[HSE06 with independent particles] cubic BaTiO3 in Pm-3m, wavelength: 248: absorption coefficient α at λ = 248 nm from the HSE06 band structure = 35.20 per μm, electronic dielectric constant ε∞ (HSE06, IPA) = 4.99, Abbe number νd calculated with HSE06 bands = 18.0 [lab value: BaTiO3 (P4mm): electronic permittivity 5.76 (approximate, square of visible refractive index 2.4)]